Simulation summary

When monoclinic Co3Ni3Cu (space group Cm, No. 8) is calculated with PBEsol+DMFT, the electronic specific heat coefficient is 126.14 mJ/(mol K²). When tetragonal ZrIr2Fe (space group P4/mmm, No. 123) is calculated with PBEsol+DMFT, the electronic specific heat coefficient is 35.972 mJ/(mol K²). We ran PBEsol+DMFT on WVSiGe3 (space group Amm2) and found that its electronic specific heat coefficient is 6.000 mJ/(mol K²). When orthorhombic Rh4Pd (space group Immm, No. 71) is calculated with PBEsol+DMFT, the electronic specific heat coefficient is 21.000 mJ/(mol K²). We ran PBEsol+DMFT on the (001) tetragonal Co8Au surface (space group I4/mmm, No. 139) (d_slab = 3.5 Å) and found that its electronic specific heat coefficient is 475.29 mJ/(mol K²). When orthorhombic ruthenium dinitride (RuN2) (space group Pnnm, No. 58) is calculated with PBEsol+DMFT, the electronic specific heat coefficient is 3.417 mJ/(mol K²). When orthorhombic SrCaNb2O6 (space group Pmn21, No. 31) (under uniaxial strain of +1.5% in the [010] direction) is calculated with PBEsol+DMFT, the electronic specific heat coefficient is 12.36 mJ/(mol K²). When Ti2CrFe (space group Fm-3m) is calculated with PBEsol+DMFT, the electronic specific heat coefficient is 27.348 mJ/(mol K²). We ran PBEsol+DMFT on trigonal cobalt aluminide (CoAl) (space group P3m1, No. 156) and found that its electronic specific heat coefficient is 15.304 mJ/(mol K²). When rhombohedral Rh4PdPt3O8 (space group R-3m, No. 166) is calculated with PBEsol+DMFT (remark: doubtful: differences from other cells or methods may come from unequal k-meshes, smearings or other settings), the electronic specific heat coefficient is 7.10 mJ/(mol K²). We ran PBEsol+DMFT on hexagonal Mn3Co (space group P63/mmc, No. 194) and found that its electronic specific heat coefficient is 20.412 mJ/(mol K²). We ran PBEsol+DMFT on tetragonal ZrPt2Ni (space group P4/mmm, No. 123) and found that its electronic specific heat coefficient is 2.928 mJ/(mol K²).